Computed values

Crystal	Symmetry	Theory	Exfoliation energy per unit area without the van der Waals term [meV/Å²]
BrClMn	#156	r2SCAN+rVV10	2.0